First-principles data

TiTaWAl (Pmmm) by PET-MAD-S 1.6 (machine-learned potential) → unit-cell volume 65.03 Å³, number of formula units Z 1, volume per atom 16.26 Å³
CeNI (P4/nmm) by vdW-DF2 → unit-cell volume (6 atoms) 164.4 Å³, volume per atom 27.41 Å³
GaBAs₂ (#160) by AM05 → unit-cell volume (hexagonal axes, 12 atoms) 216.0 Å³
BiInO₃ (#161) by HSE06 → unit-cell volume (hexagonal axes, 30 atoms) 439.8 Å³
Ru₅Si₃ (#55) by r2SCAN → unit-cell volume 205.8 Å³, number of formula units Z 2, volume per atom 12.86 Å³
I₂O₅ (#9) by r²SCAN+D4 → unit-cell volume 455.6 Å³, number of atoms in the cell 28, volume per atom 16.27 Å³
KNbS₂ (#187) by r2SCAN → unit-cell volume 80.54 Å³, number of formula units Z 1
Al₂AsSb (#160) by PBEsol → unit-cell volume (hexagonal axes) 311.2 Å³, number of formula units Z 3, volume per atom 25.93 Å³
NaInSe2 (R-3m) by r²SCAN+rVV10 → unit-cell volume (hexagonal axes) 283.9 Å³, number of formula units Z 3
Li₁₆Nd₅S₄Cl₂₃ (#216) by r²SCAN+rVV10 → unit-cell volume (192 atoms) 4268 Å³, volume per atom 22.23 Å³
Rb₃Mg₂F₇ (#139) by PBE → unit-cell volume (24 atoms) 380.4 Å³
Na₄WO₅ (#2) by r2SCAN → unit-cell volume (20 atoms) 237.4 Å³, volume per atom 11.87 Å³
Hf₂NbGa₂ (#127) by PET-OMat-S (machine-learned potential) → unit-cell volume (Z = 2) 185.9 Å³, volume per atom 18.59 Å³
hexagonal CdS by AM05 → unit-cell volume (Z = 2) 100.2 Å³, volume per atom 25.06 Å³
SnSi₃O₈ (#65) by rVV10 → unit-cell volume 221.2 Å³, number of formula units Z 2
Sc₂PtPd (#225) by PBE → unit-cell volume 289.5 Å³, number of atoms in the cell 16